Calculated properties

* monoclinic HfO2 (space group P21/c), Al on Hf's site next to N on O's site: hybrid DFT (HSE06) net spin moment at charge +3 1 μ_B, net spin moment at charge +2 0 μ_B, net spin moment at charge -2 0 μ_B
* alpha-aluminum(III) oxide (space group No. 167), complex formed by N substituting for O and a H interstitial defect (N_O–Hᵢ): hybrid DFT (HSE06) net spin moment at charge +2 0 μ_B, net spin moment at charge +1 1 μ_B, net spin moment at charge 0 0 μ_B, net spin moment at charge -2 0 μ_B
* gallium mononitride, complex formed by Ca substituting for Ga and Sc substituting for Ga (Ca_Ga–Sc_Ga): hybrid DFT (HSE06) net spin moment at charge +1 2 μ_B, net spin moment at charge 0 1 μ_B, net spin moment at charge -1 0 μ_B
* monoclinic ZrO2 (space group P21/c), Al on Zr's site next to interstitial F: hybrid DFT (HSE06) (remark: Al_Zr–F_i can rearrange into a lower defect) net spin moment at charge -2 0 μ_B